Computed values

Task: estimate the r2SCAN result for Ga2Hf3B4 (space group P-6m2).
Answer: formation energy from the elements -0.77 eV per atom